Computed values

Experiment gives Ni2MnGa (tetragonal martensite) an ordered moment of 0.36 μB (for Ni, extrapolated to 0 K by fit, polarised neutron scattering) and an ordered moment of 2.83 μB (for Mn, extrapolated to 0 K by fit, polarised neutron scattering). According to r²SCAN, tetragonal Ni<sub>2</sub>MnGa [I4/mmm] has a μ_Ni of 0.59 Bohr magnetons, a μ_Mn of 3.62 Bohr magnetons and a μ_Ga of -0.04 Bohr magnetons.